Calculated properties

When Mn2CrO6 (space group #12) is calculated with r2SCAN, the magnetic moment is 0.00 μB/formula unit. When Na3BiO3 (space group #160) is calculated with PBE, the magnetic moment is 0.00 μB/formula unit. We ran r²SCAN+rVV10 on Ba2TiNbO6 (space group #225) and found that its magnetic moment is 0.00 μB/formula unit. We ran r2SCAN on Ti3Ge (space group #82) (remark: the magnetic order is undecided) and found that its magnetic moment is 0.00 μB/formula unit.